DFT results

HfGeSi2O8 [C2]
functional: SevenNet-0 (machine-learned potential)
cell volume V: 461.8 Å³
number of formula units Z: 2

IrLiSnTi [F4̄3m]
functional: AM05
cell volume V (Z = 4): 242.8 Å³

ordered CdGeP₁.₅Sb₀.₅ [C2]
functional: r²SCAN
cell volume V (16 atoms): 391.8 Å³
volume per atom: 24.49 Å³

ZrSnS4 [P2/m]
functional: PBE+D3(BJ)
cell volume V (Z = 1): 133.9 Å³
volume per atom: 22.31 Å³

MgSiO3 [C2/m]
functional: GGA-PBE
cell volume V: 207.6 Å³
number of atoms in the cell: 20

CuO₄Y₂ [P2₁/c]
functional: HSE
cell volume V: 174.6 Å³
number of atoms in the cell: 14

Cs2PbF6 [P-3m1]
functional: r²SCAN
cell volume V (9 atoms): 179.0 Å³
volume per atom: 19.89 Å³

Ca₅Ge₃La [Imm2]
functional: r²SCAN
cell volume V (Z = 2): 559.1 Å³
volume per atom: 31.06 Å³

CdLi [Pm3̄m]
functional: GGA-PBEsol
cell volume V (Z = 1): 34.46 Å³
volume per atom: 17.23 Å³

AlBSb₂ [R3m]
functional: vdW-DF-C09
cell volume V (hexagonal axes, 12 atoms): 288.1 Å³

GeTaV [P4/nmm]
functional: BEEF-vdW
cell volume V (Z = 2): 92.58 Å³
volume per atom: 15.43 Å³

CuPSr [P6₃/mmc]
functional: r²SCAN
cell volume V: 124.0 Å³
number of atoms in the cell: 6
volume per atom: 20.67 Å³

Al₃Hg₃O₂SSb₃ [Cm]
functional: HSE
cell volume V: 652.4 Å³
number of atoms in the cell: 24

CsCl-type FRb
functional: LDA
cell volume V: 34.23 Å³
number of formula units Z: 1

Ge7Si5 [C2]
functional: optB88-vdW
cell volume V: 547.7 Å³
number of atoms in the cell: 24
volume per atom: 22.82 Å³

B1 CNb
functional: HSEsol
cell volume V (Z = 4): 87.04 Å³